crystal; space group; theory; remark; result; lab value
MgCO3; P321; r²SCAN; -; "constant-volume heat capacity (Cv, 50 K) 5.5 J/(mol K); constant-volume heat capacity (Cv, 100 K) 26.0 J/(mol K); constant-volume heat capacity (Cv, 200 K) 57.0 J/(mol K); constant-volume heat capacity (Cv, 298 K) 74.5 J/(mol K); constant-volume heat capacity (Cv, 600 K) 102.0 J/(mol K); constant-volume heat capacity (Cv, 1000 K) 114.5 J/(mol K)"; MgCO3 (R-3c): heat capacity 76.1 J/(mol K) (298 K)
SnFe6V; P4/mmm; r²SCAN; -; "E above hull 86 meV atom⁻¹; atomization energy per atom 4.48 eV per atom; total DOS at the Fermi energy 0.70 per eV per atom; bare electronic specific heat coefficient γ 13.28 mJ/(mol K²); D_calc 8.09 g/cc; SOC-corrected formation energy 0.013 eV per atom"; -
TiNbPd2; Pmmm; r²SCAN; -; "E above hull 80 meV atom⁻¹; atomization energy per atom 5.24 eV per atom; total DOS at the Fermi energy 0.72 per eV per atom; bare electronic specific heat coefficient γ 6.80 mJ/(mol K²); D_calc 9.32 g/cc"; -
Sr3AlO; Pm-3m; GGA-PBEsol; -; "frequency of the lowest Γ-point optical mode (negative values denote imaginary frequencies) 81.43 cm-1; mean coefficient of linear thermal expansion at T = 300 K 16.17 10⁻⁶/K; mode-averaged Grüneisen parameter at T = 300 K 1.391; isobaric heat capacity Cp at T = 300 K 123.90 J/(mol K); S_298.15 192.05 J/(mol K)"; -
SrMoF6; P-1; r2SCAN+U; -; "vibrational contribution to the entropy at 50 K 23.2 J/(mol K); vibrational contribution to the entropy at 100 K 69.6 J/(mol K); vibrational contribution to the entropy at 200 K 152.8 J/(mol K); vibrational contribution to the entropy at 298 K 216.0 J/(mol K); vibrational contribution to the entropy at 600 K 342.4 J/(mol K); vibrational contribution to the entropy at 1000 K 441.6 J/(mol K)"; -
blue gold (In2Au); -; r²SCAN; -; "E above hull 0.0 meV atom⁻¹; atomization energy per atom 3.05 eV per atom; total DOS at the Fermi energy 0.33 per eV per atom; bare electronic specific heat coefficient γ 2.31 mJ/(mol K²); D_calc 9.99 g/cc; SOC-corrected formation energy -0.330 eV per atom"; Sommerfeld coefficient 3.15 mJ/(mol K²), density 10.3 g/cm³, formation enthalpy -18 kcal/mol (298.15 K)
CrRh3; Pm-3m; r²SCAN; -; "vibrational contribution to the entropy at 50 K 6.0 J/(mol K); vibrational contribution to the entropy at 100 K 33.2 J/(mol K); vibrational contribution to the entropy at 200 K 84.8 J/(mol K); vibrational contribution to the entropy at 298 K 121.2 J/(mol K); vibrational contribution to the entropy at 600 K 188.4 J/(mol K); vibrational contribution to the entropy at 1000 K 238.8 J/(mol K)"; -
Nb3SBr7; P3m1; r2SCAN+rVV10; -; "vibrational contribution to the entropy at 50 K 44 J/(mol K); vibrational contribution to the entropy at 100 K 134 J/(mol K); vibrational contribution to the entropy at 200 K 278 J/(mol K); vibrational contribution to the entropy at 298 K 377 J/(mol K); vibrational contribution to the entropy at 600 K 562 J/(mol K); vibrational contribution to the entropy at 1000 K 701 J/(mol K)"; -
La2Pd2S5; P42/m; PET-MAD, harmonic, on a structure that the potential relaxed and DFT didn't; -; "ω_upper/ω_lower of the lowest phonon gap (MLIP, 1 if none) 1.04; ZPE (MLIP) 35.4 meV atom⁻¹; vibrational entropy at 298 K from a machine-learning potential 288.0 J/(mol K)"; -
InAu2Pd; P4/mmm; PBEsol+DMFT; -; coefficient of the T-linear term in the electronic heat capacity 3.884 mJ/(mol K²); -
ordered MnGe0.5Sn0.5; P4/mmm; PBEsol+DMFT; not the ground state; coefficient of the T-linear term in the electronic heat capacity 27.48 mJ/(mol K²); -
B2 CoZr; Pm-3m; r²SCAN; -; "vibrational contribution to the entropy at 50 K 4.4 J/(mol K); vibrational contribution to the entropy at 100 K 19.8 J/(mol K); vibrational contribution to the entropy at 200 K 47.0 J/(mol K); vibrational contribution to the entropy at 298 K 65.4 J/(mol K); vibrational contribution to the entropy at 600 K 99.2 J/(mol K); vibrational contribution to the entropy at 1000 K 124.6 J/(mol K)"; -